Simulation summary

Ge4Ni6Pd (P3m1)
functional: PBEsol+DMFT
Sommerfeld parameter γ: 23.05 mJ/(mol K²)

Co4Ge3Ti (I4/mmm)
functional: PBEsol+DMFT
Sommerfeld parameter γ: 47.872 mJ/(mol K²)